DFT results

| Crystal | Symmetry | Case | Theory | Sommerfeld parameter γ [mJ/(mol K²)] | measured |
|---|---|---|---|---|---|
| Fe₇Ga | Fm3̄m, #225 | - | PBEsol+DMFT | 231.92 | - |
| ErCoCu | Imma | - | PBEsol+DMFT | 9.147 | - |
| RhCo₄ | I4/mmm, #139 | - | PBEsol+DMFT | 61.95 | - |
| Nb₅AlC₂ | P6̄m2, #187 | - | PBEsol+DMFT | 12.160 | - |
| MoZn3 | P4/mmm | - | PBEsol+DMFT | 5.308 | - |
| NbWS3Se | R3m | - | PBEsol+DMFT | 7.554 | - |
| L12 Ni₃Ga | - | - | PBEsol+DMFT | 23.532 | Sommerfeld coefficient = 24 mJ/(mol K²) (Cu3Au type) |
| Co3IrAl4 | Im-3m | - | PBEsol+DMFT | 12.200 | - |
| Ni₇Hg | Fm3̄m, #225 | - | PBEsol+DMFT | 132.96 | - |
| WNi2Si2 | I4/mmm | on the lattice of NbNi2Si2 | PBEsol+DMFT | 2.225 | - |
| YMoGe | P4/nmm, #129 | - | PBEsol+DMFT | 7.620 | - |
| CrFeCoGaC | Pmmm, #47 | - | PBEsol+DMFT | 53.40 | - |
| ZrRhPdAu | Pmmm | - | PBEsol+DMFT | 1.732 | - |
| HfZr₅FeAs₂ | Amm2, #38 | - | PBEsol+DMFT | 21.951 | - |
| Pt₇Ni | Fm3̄m, #225 | under biaxial strain of +1% in the (001) plane | PBEsol+DMFT | 31.984 | - |
| V₃Nb₃Pt₂ | R32, #155 | - | PBEsol+DMFT | 45.088 | - |
| HfRhCuSi2 | F222 | - | PBEsol+DMFT | 5.815 | - |
| RhNi₇ | Fm3̄m, #225 | under biaxial strain of -0.8% in the (001) plane | PBEsol+DMFT | 106.40 | - |
| CaRuGa₂ | P4/mmm, #123 | - | PBEsol+DMFT | 3.280 | - |
| Zr₃PtNiMnAl₃ | P6̄, #174 | - | PBEsol+DMFT | 17.586 | - |
| HfTaCr | Imma | - | PBEsol+DMFT | 8.226 | - |
| WRhAl2 | Cmmm | - | PBEsol+DMFT | 4.240 | - |
| PtCoSi | P4/nmm | - | PBEsol+DMFT | 7.560 | - |
| Fe8Sn | I4/mmm | - | PBEsol+DMFT | 89.262 | - |
| MoW₃C₄ | Cm, #8 | - | PBEsol+DMFT | 8.680 | - |
| Ni₂InTe | Pbcm, #57 | (100) face, slab thickness = 7.9 Å | PBEsol+DMFT | 9.692 | - |
| InVSe₂ | P6̄m2, #187 | (112̄0) face, slab thickness = 4.9 Å | PBEsol+DMFT | 4.000 | - |
| LaIrNi | Imma, #74 | - | PBEsol+DMFT | 5.847 | - |
| Ta₂MnFe₇Cd₂ | Pm, #6 | - | PBEsol+DMFT | 136.7 | - |
| PtRhB2 | F222 | - | PBEsol+DMFT | 5.300 | - |
| FeGe2 | Fmmm | - | PBEsol+DMFT | 25.359 | - |
| CoIr3Ga4 | Im-3m | - | PBEsol+DMFT | 11.264 | - |